We ran PBEsol on rock-salt barium monotelluride in No. 225 (-2% biaxial strain parallel to (110)) and found that its m_h* (harmonic average over directions) is 0.353 mₑ, its modulus of rigidity (Hill average) is 18.54 GPa, its isotropic Young's modulus in the Voigt–Reuss–Hill (VRH) scheme is 47.42 GPa, its strain energy is 6.820 meV/atom and its average in-plane stress (tensile positive) is -1.298 GPa.